First-principles data

DFT (r2SCAN) gives BiAuO₂ (P6₃/mmc) an average electron effective mass of 0.46 m_e.

r2SCAN+U predicts that ZnFeGaO₄ (Imma) has an average electron effective mass of 2.40 m_e.